Calculated properties

With r2SCAN, we obtain for hexagonal Zn2Pt3Ac (P6/mmm, #191) an energy above the convex hull of 0.0 meV/atom, an energy of cohesion of 4.85 eV atom⁻¹, a N(E_F) of 0.32 per eV per atom, a band value of the electronic specific heat coefficient of 4.56 mJ/(mol K²), a crystal density of 14.13 g cm⁻³ and a ΔH_f (incl. SOC) of -0.911 eV atom⁻¹.
With r2SCAN, we obtain for orthorhombic Co4TaSc3 (Pmmm, #47) an energy above the convex hull of 5 meV/atom, an energy of cohesion of 5.17 eV atom⁻¹, a N(E_F) of 0.32 per eV per atom, a band value of the electronic specific heat coefficient of 6.08 mJ/(mol K²), a crystal density of 7.53 g cm⁻³ and a ΔH_f (incl. SOC) of -0.303 eV atom⁻¹.
With r2SCAN, we obtain for Ruddlesden–Popper Ir2Sr3O7 (I4/mmm, #139) an energy above the convex hull of 66 meV/atom, an energy of cohesion of 5.28 eV atom⁻¹, a N(E_F) of 0.35 per eV per atom, a band value of the electronic specific heat coefficient of 10.0 mJ/(mol K²), a crystal density of 7.94 g cm⁻³ and a ΔH_f (incl. SOC) of -2.018 eV atom⁻¹.
Calculations on orthorhombic Ag3PtY4 (Pmm2, #25) with r2SCAN yield an energy above the convex hull of 15 meV/atom, an energy of cohesion of 4.42 eV atom⁻¹, a N(E_F) of 0.68 per eV per atom, a band value of the electronic specific heat coefficient of 12.80 mJ/(mol K²), a crystal density of 7.57 g cm⁻³ and a ΔH_f (incl. SOC) of -0.568 eV atom⁻¹.
Calculations on monoclinic Au3Pd6V (P21/m, #11) with r2SCAN yield an energy above the convex hull of 13 meV/atom, an energy of cohesion of 4.13 eV atom⁻¹, a N(E_F) of 0.64 per eV per atom, a band value of the electronic specific heat coefficient of 15.1 mJ/(mol K²), a crystal density of 13.67 g cm⁻³ and a ΔH_f (incl. SOC) of -0.177 eV atom⁻¹.
With r2SCAN, we obtain for monoclinic GaPd3Ba3 (C2/m, #12) an energy above the convex hull of 20 meV/atom, an energy of cohesion of 3.65 eV atom⁻¹, a N(E_F) of 0.42 per eV per atom, a band value of the electronic specific heat coefficient of 6.93 mJ/(mol K²) and a crystal density of 6.46 g cm⁻³.
Calculations on monoclinic Zn3Cu2Sc2 (C2/m, #12) with r2SCAN yield an energy above the convex hull of 18 meV/atom, an energy of cohesion of 3.21 eV atom⁻¹, a N(E_F) of 0.54 per eV per atom, a band value of the electronic specific heat coefficient of 8.96 mJ/(mol K²) and a crystal density of 6.24 g cm⁻³.
Calculations on monoclinic PtLa2Ge2 (C2/m, #12) with r2SCAN yield an energy above the convex hull of 6 meV/atom, an energy of cohesion of 5.36 eV atom⁻¹, a N(E_F) of 0.38 per eV per atom, a band value of the electronic specific heat coefficient of 4.45 mJ/(mol K²), a crystal density of 8.32 g cm⁻³ and a ΔH_f (incl. SOC) of -1.096 eV atom⁻¹.